Simulation summary

RbSeO2F [P2_1/m] by HSE06+BSE => lowest direct exciton binding energy 2.682 eV, photon energy of the first optically allowed exciton resonance 2.564 eV
Cs2KYBr6 [Fm-3m], +2.4% biaxial strain in the (001) plane by evGW0+BSE => lowest direct exciton binding energy 1.504 eV, photon energy of the first optically allowed exciton resonance 5.672 eV, n(589 nm) with excitonic effects 1.722
Rb2KCu3Cl6 [C2/m] by HSE06+BSE => lowest direct exciton binding energy 2.607 eV